{"formula": "Y₂MnSe₂S₂", "sg": "Imma, orthorhombic", "xc": "TASK", "remark": "doubtful: the differences between the cells may be largely numerical noise or rounding; another spin order may be lower", "total magnetic moment [μB/formula unit]": 5.00}
{"formula": "B2 CoFe", "sg": "Pm3̄m, cubic", "xc": "HSE12s", "total magnetic moment [μB/formula unit]": 5.06}
{"formula": "Pt₄Sn₄Te₃S", "sg": "R3, rhombohedral", "xc": "r2SCAN+rVV10", "total magnetic moment [μB/formula unit]": 0.00}
{"formula": "Hf₃Zr₃ReBi₂", "sg": "Ama2, orthorhombic", "xc": "r²SCAN", "total magnetic moment [μB/formula unit]": 0.00}